{"compound": "CrVO4-type VPO4", "space_group": "Cmcm", "system": "at 300 K", "method": "r2SCAN+U", "median mean free path of heat-carrying phonons [nm]": 46, "median velocity of the phonons responsible for heat conduction [km s⁻¹]": 4.0, "median relaxation time of heat-carrying phonons [ps]": 10}
{"compound": "InCrF3", "space_group": "P-1", "method": "r2SCAN+U+rVV10", "shear modulus μ [GPa]": 13.1, "elastic modulus (E) [GPa]": 33.4, "Poisson coefficient": 0.28, "crystallographic density D_x [g/cm³]": 4.80, "bulk modulus B [GPa]": 21.7, "universal anisotropy factor A_U": 5.0}